DFT results

With DFT-r2SCAN, we obtain for orthorhombic Gd2Mo3O12 (gadolinium molybdate) in #32 a max. atomic-sphere spin moment ms of 6.86 Bohr magnetons, a mean spin-splitting energy over the uppermost 1 eV of the occupied bands of 0.003 eV, a mean spin splitting ⟨ΔEs⟩ of the empty bands (lowest 1 eV) of 0.003 eV and an energy of the lowest competing magnetic order relative to the lowest altermagnetic order of 0.0 meV per magnetic atom.
Calculations on δ-Ni2Al3 with DFT-r2SCAN yield an elastic constant C11 of 271 GPa, an elastic constant C12 of 88.2 GPa, an elastic constant C13 of 69.1 GPa, an elastic constant C33 of 319 GPa, an elastic constant C44 of 100 GPa and an elastic constant C14 of -0.6 GPa.
With r2SCAN+rVV10, we obtain for monoclinic MgSiS3 in #11 an effective mass of electrons of 0.48 m0.
With DFT-r2SCAN, we obtain for Ti5Ru6Sb in Immm a shear elastic modulus of 124 GPa, a tensile modulus of 315 GPa, a transverse contraction ratio of 0.27, a ρ of 9.11 g/cm^3, a bulk modulus (K) of 230 GPa and an elastic anisotropy (universal index) of 0.09.
With r2SCAN+rVV10 shifted to the HSE06 gap, we obtain for monoclinic C19H16BrP in #4 a direct absorption onset at α = 1 μm⁻¹ of 3.43 eV, a calculated absorption edge offset above Eg of 0.07 eV, a direct absorption onset at α = 10 μm⁻¹ of 3.53 eV, a direct absorption coefficient at 589 nm of 0.00 per μm and a limiting efficiency of a 0.5-micrometre-thick solar cell based on the direct absorption spectrum of 1.6 %.
With DFT-PBEsol, we obtain for tetragonal NbZn2Al in #123 a frequency of the lowest Γ-point optical mode (negative values denote imaginary frequencies) of 157.3 cm-1.
With r2SCAN+rVV10 shifted to the HSE06 gap, we obtain for orthorhombic BaYAuSe3 in #63 a calculated absorption edge offset above Eg of 0.32 eV, a direct absorption onset at α = 10 μm⁻¹ of 3.11 eV, a direct absorption coefficient at 589 nm of 0.00 per μm and a limiting efficiency of a 0.5-micrometre-thick solar cell based on the direct absorption spectrum of 14.0 %.
Calculations on rhombohedral BaPuBr6 in #148 with r2SCAN+rVV10 yield a calculated energy band gap of 0.9 eV.
Calculations on trigonal BaV2F6 in #162 with r2SCAN+U yield a Pugh's ductility index (B/G) of 3.84, a longitudinal wave velocity of 4.65 km/s, a shear-wave speed cs of 2.04 km/s, a vm of 2.31 km/s, a Debye temperature TD of 271 K and a minimum lattice contribution to the thermal conductivity of 0.76 W m⁻¹ K⁻¹.
Calculations on orthorhombic BaLa2Se4 in #62 (at 300 kelvin) with r2SCAN+rVV10 yield a κL along a of 1.1 W m⁻¹ K⁻¹, a lattice thermal conductivity along the b axis of 2.1 W m⁻¹ K⁻¹ and a lattice thermal conductivity κl in the c direction of 1.2 W m⁻¹ K⁻¹.
With DFT (LDA), we obtain for the (110) surface of LaPtAs in I41md (8.9 Å film) a calculated energy band gap of 0.0 eV.
With DFT-r2SCAN, we obtain for the tetragonal Sr2CaTi3O9(103) surface in #123 a specific surface energy of 1.2 J m⁻².
With DFT-r2SCAN, we obtain for cubic NiInSn in #216 an elastic constant C11 of 164 GPa, an elastic constant C12 of 62.5 GPa and an elastic constant C44 of 43.1 GPa.
Calculations on monoclinic WMo3 in #10 with PBEsol + spin-orbit coupling yield a superconducting gap Δ of 0.039 meV, a London magnetic penetration depth of 29 nm, a coherence length of 3300 nm, a renormalized Sommerfeld coefficient γ0(1 + λep) of 6.9 mJ/(K² mol of formula units), a sum of the spin-up and spin-down DOS at the Fermi energy of 0.53 per eV per atom and an unscreened plasma frequency of 8.0 eV.
Calculations on trigonal Hg6S5Se in #157 with Stillinger-Weber (force field) yield a frequency of the lowest Γ-point optical mode (negative values denote imaginary frequencies) of 52.97 cm-1.
With DFT-r2SCAN, we obtain for Ca3IrGa3Ge2 in P-62m a reflectivity (450 nm) of 50 %, a reflectivity (550 nm) of 53 %, a reflectivity (633 nm) of 49 % and a reflectivity (650 nm) of 48 %.
Calculations on monoclinic FeNb4S8 in #12 with r2SCAN+rVV10 yield a resistivity–mean free path product along the worst axis of 127 ×10⁻¹⁶ Ω m².
Calculations on orthorhombic Ca5In6 in #71 with DFT-r2SCAN yield a nearest-neighbour spacing d(In–In) of 2.98 Å and a Ca–In nearest-neighbor distance of 3.17 Å.
Calculations on hexagonal Cs2CeGe3O9 in #176 with DFT-r2SCAN yield a Ge–O nearest-neighbor distance of 1.73 Å, a Ce–O nearest-neighbor distance of 2.24 Å and a Cs–O nearest-neighbor distance of 3.14 Å.
With r2SCAN+rVV10, we obtain for P6_222 NbSi2(10-10)/P-43m Cu3VSe4(110) a shortest film–substrate distance of 2.20 Å and an interface dipole barrier of -0.88 eV.
With PET-OMat-S+D3(BJ) (machine-learned potential), we obtain for tetragonal NaZnAsO4 (sodium zinc arsenate) in #82 an incompressibility of 51 GPa.
With r2SCAN + spin-orbit coupling, we obtain for free carriers (electrons) in orthorhombic ZnInAlO4 in #63 a peak relaxation-time-normalized power factor at 300 K of 2.2 ×10¹⁰ W/(m K² s), a peak relaxation-time-normalized power factor at 600 K of 6.1 ×10¹⁰ W/(m K² s) and a peak relaxation-time-normalized power factor at 900 K of 11 ×10¹⁰ W/(m K² s).
With r2SCAN+rVV10 shifted to the HSE06 gap, we obtain for triclinic C18H13N3O3 in #2 a static refractive index n(0) of 2.13, an ε∞ of 4.55, a Δn(λ → ∞) of 1.120, a birefringence (λ = 589 nm) of 4.095 and a direct absorption onset at α = 1 μm⁻¹ of 1.94 eV.
With DFT-r2SCAN, we obtain for tetragonal LaRu2Sb2 in #139 an intrinsic resistivity at 300 K of 30 μΩ cm.
Calculations on anti-Th3P4-type La4Sb3 with r2SCAN+rVV10 yield a modulus of the antimony nuclear quadrupole coupling e²Qq/h of 87.6 MHz and a highest NQR transition frequency for Sb of 26.3 MHz.
With DFT-r2SCAN, we obtain for orthorhombic ordered Mg0.4Zn0.6 in #43 a resistivity–mean free path product along the worst axis of 14.8 ×10⁻¹⁶ Ω m².
Calculations on tetragonal Y2RhIn8 in #123 with DFT-r2SCAN yield an Y 4d PDOS at EF (states/eV/Y atom) of 0.46, a Rh 4d PDOS at EF (states/eV/Rh atom) of 0.39, an In 5s PDOS at EF (states/eV/In atom) of 0.084 and an In 5p PDOS at EF (states/eV/In atom) of 0.23.
Calculations on GeSi5 in P-3m1 (+2% uniaxial strain along [0001], other dimensions held) with GLLB-SC yield a reciprocal of the direction-averaged inverse hole effective mass of 0.203 m0.
Calculations on 1L-h-BN contacted by Pt3Sn(111) with r2SCAN+rVV10 yield an energy per unit area to separate the interface into unrelaxed slabs of 0.400 J m⁻², an interlayer distance of 3.472 Å, a contact work function of 5.244 eV and a vacuum level change (sheet-covered minus bare surface) of -0.601 eV.
Calculations on Ba3Au9Sn2 in Immm with DFT-r2SCAN yield an EFG tensor eigenvalue Vzz for Sn of -7.39 ×10²¹ V/m² and a ηQ(Sn) of 0.82.
With DFT-r2SCAN, we obtain for Sc3PtAu2 in P4/mmm a N(EF) of 0.57 per eV per atom.
With DFT-r2SCAN, we obtain for trigonal Pm6ZnSi2S14 in #143 an electron occupation of the 5d subshell per promethium atom of 1.8, an electron occupation of the 3d subshell per zinc atom of 10, a band center ε_3d − E_VBM of occupied Zn states of -6.03 eV, an electron occupation of the 3p subshell per silicon atom of 2.2, an electron occupation of the 3p subshell per sulfur atom of 4.7 and a band center ε_3p − E_VBM of occupied S states of -2.10 eV.